Simulation summary

Pt2SnY, (10-10) thin film, slab thickness of about 12 Å by HSE06 → work function φ 3.76 eV
GaSbSe2Te, point defect Br_Se (2-fold site) in a sheet, site fraction 1/8 by TASK (remark: doubtful) → work function φ 4.86 eV
zirconium dodecaboride (ZrB12) in Fm-3m, (110) facet, outermost layer 5 B, subsurface 5 B by r2SCAN → work function φ 5.15 eV
Ag2AlGaY4 in R-3m, (10-11) facet, outermost layer Al, subsurface Y by r2SCAN → work function φ 3.70 eV
Au4HfY in P4/mmm, (100) facet, outermost layer HfAu2, subsurface YAu2 by r2SCAN → work function φ 4.34 eV
AsHf4N4Te in Cmmm, (001) facet by r2SCAN → work function φ 5.84 eV
B3Mn2 in Cmcm, (131) facet, outermost layer B, subsurface B and MnB by r2SCAN → work function φ 4.82 eV
Sb3Se3Te in I-43m, (100) facet by r²SCAN+rVV10 → work function φ 4.17 eV
AlFeMnTi in F-43m, (110) facet by r2SCAN → work function φ 4.47 eV
Al2CsPt2 in R-3m, (0001) facet by r²SCAN+rVV10 → work function φ 1.42 eV
kotulskite (palladium monotelluride) in P63/mmc, (10-10) facet, d_slab = 14.4 Å by PBEsol → work function φ 4.83 eV
LaAg2Sb2 in Cmcm, (111) surface by r²SCAN+rVV10 → work function φ 3.82 eV